DFT results

compound & method & result \\
\hline
orthorhombic Gd$_{3}$GaO$_{6}$(110) with a tetragonal BiOF(001) overlayer & r2SCAN+rVV10 & ideal work of separation (W$_{sep}$) 0.75 J m-2; shortest nearest-neighbor distance across the interface 2.29 angstrom; interface dipole potential step ΔV 0.26 eV \\
fcc Co(100) with a tetragonal Co$_{2}$B(101) overlayer & r2SCAN+rVV10 & ideal work of separation (W$_{sep}$) 4.69 J m-2; shortest nearest-neighbor distance across the interface 2.04 angstrom; interfacial contact potential 0.0367 eV \\